r²SCAN+rVV10 run on Ta₃Te₄ in P6₃/m finished: conventional cell volume = 359.5 Å³, number of atoms in the cell = 14
r2SCAN meta-GGA run on Ba4Y3F17 in P1 finished: volume of the conventional unit cell = 717.6 Å³, number of formula units Z = 2
r²SCAN+rVV10 run on Mg5N3 in Cmcm finished: cell volume = 440.3 Å³, number of atoms in the cell = 32
DFT-LDA run on MoNbHfS₆ in R3 (remark: not the ground state; doubtful) finished: cell volume (hexagonal axes, 27 atoms) = 483.2 Å³
SevenNet-0 (machine-learned potential) run on NbZr₃N₄ in Pm-3m finished: cell volume (Z = 1) = 96.51 Å³
r2SCAN meta-GGA run on mercury(II) hexafluorosilicate in R-3 finished: volume of the conventional unit cell (hexagonal axes) = 298.8 Å³, number of formula units Z = 3, volume per atom = 12.45 Å³
DFT (PBE) run on HfSr₃F₁₀ in Pmmm finished: unit cell volume (14 atoms) = 195.0 Å³, volume per atom = 13.93 Å³
CHGNet 0.3.0 (machine-learned potential) run on Nb₅TaN₆ in P-62m finished: unit-cell volume = 130.3 Å³, number of atoms in the cell = 12
PET-OMat-S (machine-learned potential) run on Ag₅Ca in F-43m finished: unit cell volume (Z = 4) = 491.5 Å³, volume per atom = 20.48 Å³
r²SCAN+D3(BJ) run on Pt₂ZrSe₆ in C2/m finished: cell volume (Z = 2) = 420.0 Å³
DFT (PBEsol) run on Y₃C in Immm finished: unit-cell volume (Z = 2) = 197.2 Å³
LAK run on hexagonal zirconium monoxide finished: unit-cell volume = 80.01 Å³, number of formula units Z = 3, volume per atom = 13.34 Å³
HSE06 hybrid DFT run on antimony in I4₁/amd finished: volume of the unit cell = 113.7 Å³, number of atoms in the cell = 4, volume per atom = 28.43 Å³
r²SCAN+U run on Mn₅LiO₆ in P31m finished: volume of the conventional unit cell = 151.9 Å³, number of formula units Z = 1
HSE06 hybrid DFT run on Zr₃HfLa₄Ge₄ in C2/m finished: unit cell volume = 612.4 Å³, number of atoms in the cell = 24
r2SCAN meta-GGA run on Zr₃CoS₆ in Pc finished: conventional cell volume = 412.2 Å³, number of atoms in the cell = 20
r2SCAN meta-GGA run on Ac2Pt in R-3m finished: unit-cell volume (hexagonal axes) = 355.0 Å³, number of formula units Z = 3
PBE0 run on CsCdInTe3 in C2/c finished: volume of the unit cell (Z = 16) = 3973 Å³, volume per atom = 41.39 Å³
LAK run on AlAuTe₂ in I-42d finished: volume of the unit cell (Z = 4) = 503.4 Å³
DFT (PBEsol) run on Hf5ZrN6 in P-6m2 finished: unit cell volume (12 atoms) = 138.1 Å³
r2SCAN meta-GGA run on Cu₂SrGe₂ in P4/nmm finished: volume of the conventional unit cell (Z = 2) = 184.1 Å³
r2SCAN meta-GGA run on TlPd₁₅Th₄ in P4/m finished: cell volume = 361.0 Å³, number of atoms in the cell = 20
DFT (PBEsol) run on SnRhTa₄ in I422 finished: unit cell volume = 214.4 Å³, number of atoms in the cell = 12
PET-OMAD-S (machine-learned potential) run on Ga₃BNAs₃ in Amm2 finished: cell volume (16 atoms) = 275.0 Å³
r2SCAN meta-GGA run on ZnPt₂Ru in P4/mmm finished: cell volume V (Z = 1) = 57.59 Å³
r2SCAN meta-GGA run on AgAuMgSr in R3m finished: cell volume V (hexagonal axes, Z = 3) = 305.2 Å³
DFT (PBEsol) run on ZnZr₂Y in P4mm finished: unit cell volume (Z = 1) = 88.02 Å³
r2SCAN meta-GGA run on Mg4In5Bi in Pmmm finished: unit cell volume = 243.3 Å³, number of atoms in the cell = 10, volume per atom = 24.33 Å³
PET-OMat-S (machine-learned potential) run on Cd₆S₂SeTe₃ in P3m1 finished: unit cell volume = 380.3 Å³, number of atoms in the cell = 12, volume per atom = 31.69 Å³
DFT (PBEsol) run on HfTi₂MnO₆ in R3 (remark: doubtful) finished: volume of the conventional unit cell (hexagonal axes, 30 atoms) = 330.4 Å³
r2SCAN meta-GGA run on CrB-type scandium monosilicide finished: unit cell volume = 144.7 Å³, number of formula units Z = 4
rev-vdW-DF2 run on LuSeF in P4/nmm finished: cell volume V (Z = 2) = 100.9 Å³